| crystal | symmetry | functional | S_vib at 50 K [J/(mol K)] | S_vib at 100 K [J/(mol K)] | S_vib at 200 K [J/(mol K)] | S_vib at 298 K [J/(mol K)] | S_vib at 600 K [J/(mol K)] | S_vib at 1000 K [J/(mol K)] | experiment |
|---|---|---|---|---|---|---|---|---|---|
| SrCuCr₂O₈ | P1̄ | r²SCAN | 26 | 82 | 182 | 263 | 436 | 578 | - |
| Li₅AlS₄ | P2₁/m | r²SCAN | 13 | 55 | 153 | 232 | 391 | 516 | - |
| tetragonal TlInSe₂ | - | r2SCAN+rVV10 | 47.2 | 94.4 | 155.6 | 193.6 | 262.4 | 313.2 | - |
| Na₃GeTe₃ | P2₁/c | r2SCAN+rVV10 | 64.4 | 143.5 | 249.2 | 315.7 | 435.4 | 524.3 | - |
| BaF | Fddd | r²SCAN | 13.8 | 33.6 | 62.4 | 81.0 | 115.0 | 140.4 | - |
| Ga₇AlSb₈ | F4̄3m | r2SCAN+rVV10 | 88 | 229 | 446 | 594 | 864 | 1066 | - |
| BaIrTeO₆ | P312 | r²SCAN | 20.7 | 58.5 | 130.5 | 191.7 | 325.8 | 435.6 | - |
| AlB2-type BaGa₂ | P6/mmm | r²SCAN | 22.2 | 57.0 | 102.9 | 131.4 | 183.0 | 221.1 | - |
| Ca4LuO(BO3)3 | Cm | r²SCAN | 22 | 79 | 211 | 322 | 569 | 778 | - |
| Zr₂Pt₂AlBi | I4̄2d | r²SCAN | 22.2 | 71.4 | 152.4 | 207.6 | 309.0 | 384.6 | - |
| Ag₃PtF₇ | Cm | r²SCAN | 67 | 151 | 278 | 368 | 547 | 683 | - |
| Au₂SnF₈ | P1̄ | r2SCAN+rVV10 | 40 | 104 | 218 | 304 | 477 | 613 | - |
| chalcopyrite ZnSnN₂ | - | r²SCAN | 5.6 | 22.4 | 54.4 | 81.6 | 141.2 | 189.6 | - |
| orthorhombic LaS₂ | - | r²SCAN | 8.7 | 30.3 | 68.1 | 94.5 | 144.6 | 182.4 | - |
| W3Mn3C | Fd-3m | r²SCAN | 14.0 | 56.7 | 135.1 | 191.8 | 303.8 | 390.6 | - |
| TlNi₂S₂ | I4/mmm | r²SCAN | 40.0 | 83.5 | 149.5 | 195.0 | 279.0 | 342.0 | - |
| K₂ZnO₂ | Ibam | r²SCAN | 16.5 | 49.5 | 107.0 | 149.5 | 231.0 | 293.5 | - |
| Ca₂GaRuO₆ | P2₁/c | r²SCAN | 7 | 37 | 116 | 187 | 339 | 461 | - |
| SnO2 | Pbcn | r²SCAN | 2.4 | 11.1 | 32.7 | 52.5 | 96.3 | 132.6 | SnO2 (P42/mnm): standard entropy = 49.04 J/(mol K) (298.15 K) |
| NaGdRe₄O₁₆·4H₂O | P4̄n2 | r²SCAN | 112 | 265 | 520 | 721 | 1156 | 1527 | - |
| melilite-type K₂CoV₂O₇ | - | r2SCAN+U | 34 | 97 | 208 | 292 | 469 | 614 | - |
| BaMgSnSb2 | Cmc21 | r2SCAN+rVV10 | 42.5 | 100.5 | 176.5 | 224.0 | 310.0 | 373.0 | - |
| CrCoPt2 | P4/mmm | r²SCAN | 11.6 | 43.6 | 97.6 | 134.4 | 202.0 | 252.4 | - |
| Ag₂Ta₄O₁₁ | R3̄c | r²SCAN | 53 | 136 | 286 | 406 | 661 | 869 | - |